Calculations on NaPd2S3 [P-3m1, #164] with r2SCAN+SOC yield a spin-orbit split-off energy of 0.093 eV, a spin-orbit-induced spin splitting in the valence band of 0.00 meV, a valence-band spin-splitting constant of 0.00 eV Å, a spin splitting of the conduction band of 0.00 meV and a spin-splitting strength α in the conduction band of 0.00 eV Å. Calculations on Li3Sb [Fm-3m] with r2SCAN+SOC yield a spin-orbit split-off energy of 0.62 eV, a spin-orbit-induced spin splitting in the valence band of 0.00 meV, a valence-band spin-splitting constant of 0.00 eV Å, a spin splitting of the conduction band of 0.00 meV and a spin-splitting strength α in the conduction band of 0.00 eV Å. Calculations on CdBeTe2 [I-42d] with r2SCAN+SOC yield a spin-orbit split-off energy of 0.88 eV, a spin-orbit-induced spin splitting in the valence band of 2 meV, a valence-band spin-splitting constant of 0.16 eV Å and a spin splitting of the conduction band of 1 meV. With r2SCAN+SOC, we obtain for Li2ZnGeS4 [Pc, #7] a spin-orbit split-off energy of 0.076 eV, a spin-orbit-induced spin splitting in the valence band of 0.00 meV and a spin splitting of the conduction band of 3 meV.